When a (100) slab of Cd2Hg2ZnS5 (space group Imm2) (film thickness 8.1 Å) is calculated with rSCAN, the E_vac − E_VBM is 6.00 eV.